Calculations on Sr10Si6F (I-42m) with DFT (r2SCAN) yield a smallest silicon–silicon separation d_min of 2.43 Å, a nearest-neighbour Sr–F distance of 2.49 Å and a nearest-neighbour Sr–Si distance of 3.24 Å.
Calculations on CrAl7 (Fm-3m) with DFT (r2SCAN) yield an optical absorption per unit volume of a small spherical particle in water between 400 and 700 nm of 7.9 μm²/μm³ and an optical absorption per unit volume of a small spherical particle in water between 700 and 1350 nm of 2.6 μm²/μm³.
With hybrid DFT (HSE06), we obtain for Hf2NbB6 (P6/mmm) an atomic volume of 9.5 Å³ per atom.
Calculations on Au2ZnGa (P4/mmm) with DFT (r2SCAN) yield an ωp of 7.91 eV, a vF,rms of 12.3 ×10⁵ m/s, a figure of merit ρ0λ of 10.0 ×10⁻¹⁶ Ω m², a ħω_p,min of 7.22 eV, a maximum plasma frequency of 8.23 eV and a product of resistivity and electron mean free path along the most favourable axis of 9.57 ×10⁻¹⁶ Ω m².
Calculations on Li13Sn5 (P-3m1) with DFT (r2SCAN) (remark: metallic, and in good metals electrons carry most of the heat) yield a ratio of bulk to shear moduli (K/G) of 1.18, a speed of longitudinal sound waves of 4.33 km s⁻¹, a transverse sound velocity of 2.73 km s⁻¹, an average speed of sound of 3.00 km s⁻¹, a Debye characteristic temperature of 341 K and a minimum lattice thermal conductivity of 0.79 W m⁻¹ K⁻¹.
With r²SCAN+rVV10, we obtain for Y5Ru2Bi (I4/mcm) a maximum plasma frequency over all directions of 2.73 eV and a largest minus smallest principal plasma frequency of 0.40 eV.
With DFT (r2SCAN), we obtain for Sc2WRu3 (Cmmm) an ε″ (interband, 3 eV) of 21 and an ε″ (interband, 5 eV) of 15.
Calculations on BaSrNI (R-3m) (evaluated at temperature T = 300 K) with r²SCAN+rVV10 yield an intragrain lattice thermal conductivity along a for a grain size of 100 nm of 2.0 W m⁻¹ K⁻¹, a κL along b in a single 100 nm grain of 2.0 W m⁻¹ K⁻¹ and a lattice thermal conductivity along the c axis within a single 100 nm grain of 1.3 W m⁻¹ K⁻¹.
Calculations on CsScUSe5 (Cmcm) with r²SCAN+rVV10 yield a cesium electric field gradient (Vzz) of 5.32 ×10²¹ V/m², an asymmetry parameter η of the Cs EFG tensor of 0.09, a size of the Cs NMR quadrupolar coupling CQ of 0.442 MHz, a highest NQR transition frequency for Cs of 0.095 MHz, a scandium electric field gradient (Vzz) of 1.89 ×10²¹ V/m² and an asymmetry parameter η of the Sc EFG tensor of 0.44.
With BLYP, we obtain for L12 trinickel silicide an elastic constant C33 of 260 GPa, an elastic constant C44 of 95.0 GPa and an elastic constant C66 of 95.0 GPa.
Calculations on free carriers (electrons) in yttrium oxyorthogermanate (C2/c) with HSE06+SOC yield a max. power factor/τ (T = 300 K) of 2.8 ×10¹⁰ W/(m K² s), a max. power factor/τ (T = 600 K) of 7.7 ×10¹⁰ W/(m K² s) and a max. power factor/τ (T = 900 K) of 14 ×10¹⁰ W/(m K² s).
Calculations on chromium diboride (P6_3/mmc) with DFT (r2SCAN) yield a DOS at the Fermi level of 0.29 per eV per atom.
Calculations on TlTcCl4 (P-1) with r²SCAN+rVV10 shifted to the HSE06 gap yield a calculated absorption onset relative to the band gap of 0.13 eV, a direct optical absorption onset E_onset at 10 μm⁻¹ of 2.49 eV, an absorption coefficient at 589 nm from direct transitions of 0.00 per μm and a theoretical maximum power conversion efficiency of a 0.5 μm thick solar cell from direct absorption of 13.6 %.
With PET-OMat-S (machine-learned potential), we obtain for Ag10InSn (C2/m) (under biaxial strain of -3% in the (001) plane) a lowest ω_opt(Γ) (< 0 if imaginary) of 50.58 cm^-1.
Calculations on CaNi4O8 (R-3m) with DFT (PBEsol) yield a net magnetization of 0.14 μB per atom.
Calculations on C on the O site (CO) in SnTe3O8 (Ia-3) (16c site at fractional coordinates (0.17, 0.17, 0.17), growth optimized for forming this defect) with r²SCAN with HSE06 band edges (remark: further charges may be stable) yield a defect formation energy at the valence band maximum (q = +4) of -6.17 eV, a defect formation energy at the valence band maximum (q = +3) of -3.28 eV, a defect formation energy at the valence band maximum (q = +2) of -0.42 eV, a defect formation energy at the valence band maximum (q = +1) of 2.92 eV, a defect formation energy at the valence band maximum (q = -1) of 8.20 eV and a defect formation energy at the valence band maximum (q = -2) of 10.86 eV.
With DFT-LDA, we obtain for YScTe4 (C2) a density of electronic states g(E) within roughly 0.4 eV on either side of the Fermi level of 0.390 states/eV per atom.
Calculations on Ni2RhBi4 (C2/m) with DFT (r2SCAN) yield a Bi 6p PDOS per atom integrated over occupied states of 3.2 and a bismuth 6p band centre (filled states only, Fermi level at zero) of -3.21 eV.
With r²SCAN+rVV10, we obtain for Mo0.25W0.75S2 on MoSTe a binding energy per unit area of 18.0 meV/Å^2, an interlayer distance d of 3.67 Å and an interfacial dipole shift of 0.0956 eV.
With r²SCAN with HSE06 band edges, we obtain for Ta on the C site (TaC) in 4H-silicon carbide (P6_3mc) (lattice site 2a (0 0 0.19), growth environment most favourable for its incorporation) a defect formation energy at the valence band maximum (q = +2) of 6.88 eV, a defect formation energy at the valence band maximum (q = +1) of 7.83 eV, a defect formation energy at the valence band maximum (q = 0) of 10.19 eV and a defect formation energy at the valence band maximum (q = -1) of 13.29 eV.
Calculations on HgCdTe2 (R3m) with r²SCAN+rVV10 yield a frequency-pressure slope of the highest phonon mode of 6.4 cm-1/GPa, a Grueneisen coefficient of the highest-lying vibrational mode of 1.90, a γ_min for phonon modes with ω ≥ 50 cm-1 of 1.0 and a B of 43 GPa.
With DFT (r2SCAN), we obtain for Zn2GeSiAs4 (I-4) (remark: signs depend on the cell's orientation) a linear electrooptic coefficient r63 (ionic term) of 0.59 pm/V, a linear electrooptic coefficient r41 (ionic term) of 0.63 pm/V, a linear electrooptic coefficient r51 (ionic term) of -0.02 pm/V and a linear electrooptic coefficient r13 (ionic term) of -0.07 pm/V.
Calculations on La4Rh (I4_1/amd) with DFT (r2SCAN) yield an ωp of 2.51 eV, a vF,rms of 3.06 ×10⁵ m/s, a figure of merit ρ0λ of 25.9 ×10⁻¹⁶ Ω m², a ħω_p,min of 2.41 eV, a maximum plasma frequency of 2.69 eV and a product of resistivity and electron mean free path along the most favourable axis of 22.3 ×10⁻¹⁶ Ω m².
Calculations on free carriers (electrons) in potassium dithiomolybdate (C2/c) with r²SCAN+SOC yield a 300 K Seebeck coefficient when doped to 1e+18 carriers per cubic centimeter of -628 μV K⁻¹, a 300 K Seebeck coefficient when doped to 1e+19 carriers per cubic centimeter of -430 μV K⁻¹, a 300 K Seebeck coefficient when doped to 1e+20 carriers per cubic centimeter of -232 μV K⁻¹ and a 300 K Seebeck coefficient when doped to 1e+21 carriers per cubic centimeter of -55 μV K⁻¹.